{"formula": "MoBO3", "sg": "R-3c", "xc": "r²SCAN+U", "ν of the most intense IR absorption [1/cm]": 1232, "IR intensity of the strongest mode [km/mol per formula unit]": 2967, "total IR intensity per unit volume [km/mol per Å³]": 89.56, "fraction of the total IR intensity in the strongest line [%]": 65, "highest zone-centre vibrational wavenumber excluding the longitudinal-optical (LO) shift [1/cm]": 1267}